C6H6Br3N [P2_1/m] by r2SCAN+rVV10 → mean phonon frequency (C) 848 cm-1, mean phonon frequency (H) 1683 cm-1, mean phonon frequency (N) 741 cm-1, mean phonon frequency (Br) 105 cm-1
Ag2SSe3Y2 [Cm] by r2SCAN meta-GGA → mean phonon frequency (Ag) 72 cm-1, mean phonon frequency (Y) 132 cm-1, mean phonon frequency (Se) 139 cm-1, mean phonon frequency (S) 218 cm-1
KP4N7 [Pnma] by r2SCAN meta-GGA → mean phonon frequency (K) 116 cm-1, mean phonon frequency (P) 584 cm-1, mean phonon frequency (N) 663 cm-1
GeO5Sc2 [C2/c] by r2SCAN meta-GGA → mean phonon frequency (Sc) 291 cm-1, mean phonon frequency (Ge) 299 cm-1, mean phonon frequency (O) 459 cm-1
Y3Pd2Si3 [Cmcm] by r2SCAN meta-GGA → mean phonon frequency (Y) 142 cm-1, mean phonon frequency (Pd) 114 cm-1, mean phonon frequency (Si) 261 cm-1
VGe2 [P6222] by r2SCAN meta-GGA → mean phonon frequency (V) 229 cm-1, mean phonon frequency (Ge) 176 cm-1
Fe5Si [P-3m1] by r2SCAN meta-GGA → mean phonon frequency (Fe) 229 cm-1, mean phonon frequency (Si) 264 cm-1
LiMgO4V [Cmcm] by r2SCAN meta-GGA → mean phonon frequency (Li) 373 cm-1, mean phonon frequency (Mg) 299 cm-1, mean phonon frequency (V) 425 cm-1, mean phonon frequency (O) 452 cm-1
In2HfO5 [Pnma] by r2SCAN meta-GGA → mean phonon frequency (In) 151 cm-1, mean phonon frequency (Hf) 174 cm-1, mean phonon frequency (O) 422 cm-1
MnSbO4 [Cmmm] by r2SCAN+U → mean phonon frequency (Mn) 275 cm-1, mean phonon frequency (Sb) 239 cm-1, mean phonon frequency (O) 472 cm-1
Ba4O8RhSb [Cmmm] by r2SCAN meta-GGA → mean phonon frequency (Ba) 111 cm-1, mean phonon frequency (Rh) 227 cm-1, mean phonon frequency (Sb) 242 cm-1, mean phonon frequency (O) 361 cm-1
β-BiI [C2/m] by r2SCAN+rVV10 → mean phonon frequency (Bi) 76 cm-1, mean phonon frequency (I) 71 cm-1
Ba3CaIr2O9 [P-3m1] by r2SCAN meta-GGA → mean phonon frequency (Ba) 98 cm-1, mean phonon frequency (Ca) 268 cm-1, mean phonon frequency (Ir) 196 cm-1, mean phonon frequency (O) 386 cm-1